Calculated properties

Task: estimate the HSE06 hybrid DFT result for PtMn₂Ge [P4/mmm].
Answer: unit cell volume 62.61 Å³ and number of formula units Z 1

Task: estimate the HSE06 hybrid DFT result for CuNa₅SbAs [R3m].
Answer: unit cell volume (hexagonal axes) 594.6 Å³ and number of atoms in the cell 24

Task: estimate the r2SCAN meta-GGA result for Pd₂NiFeP₂ [P4̄m2].
Answer: unit cell volume (6 atoms) 75.30 Å³ and volume per atom 12.55 Å³

Task: estimate the DFT (PBE) result for Al₂CuNi [P4/mmm].
Answer: unit cell volume 50.73 Å³ and number of atoms in the cell 4

Q: What does r²SCAN+D3(BJ) give for montroydite (mercury oxide) [Pnma]?
A: The unit cell volume (Z = 4) is 129.8 Å³.

Q: What does HSEsol give for TaK₃Se₃S [Cm]?
A: The unit cell volume (16 atoms) is 509.4 Å³.

Task: estimate the DFT (PBEsol) result for CuFeMn₈Ti₁₀ [I4/mmm].
Answer: unit cell volume (Z = 2) 511.0 Å³ and volume per atom 12.77 Å³

Q: What does r2SCAN meta-GGA give for ScTiRhPd [F-43m]?
A: The unit cell volume (16 atoms) is 258.9 Å³.

Q: What does r²SCAN+D3(BJ) give for Hf3ZrSn2S4Se8 [Cm]?
A: The unit cell volume is 882.0 Å³, the number of formula units Z is 2 and the volume per atom is 24.50 Å³.

Task: estimate the r²SCAN+rVV10 result for CuBaTeF [P4/nmm].
Answer: unit cell volume 180.2 Å³ and number of formula units Z 2

Task: estimate the r2SCAN meta-GGA result for sodium sulphite [P3̄].
Answer: unit cell volume (Z = 2) 155.8 Å³

Task: estimate the optPBE-vdW result for TaMg₂N₃ [C2/m].
Answer: unit cell volume 254.5 Å³ and number of formula units Z 4

Q: What does SCAN+rVV10 give for barium sulphide [R3m]?
A: The unit cell volume (hexagonal axes, 12 atoms) is 389.6 Å³ and the volume per atom is 32.47 Å³.

Task: estimate the DFT (PBEsol) result for CuRb₂Br₃Cl [Amm2] (remark: not the ground state).
Answer: unit cell volume (Z = 2) 492.0 Å³

Q: What does r2SCAN meta-GGA give for TaTi3C2N2 [P-6m2]?
A: The unit cell volume (8 atoms) is 80.92 Å³.

Q: What does PET-OMAD-S+D3(BJ) (machine-learned potential) give for 2H-copper indium oxide?
A: The unit cell volume is 107.1 Å³ and the number of atoms in the cell is 8.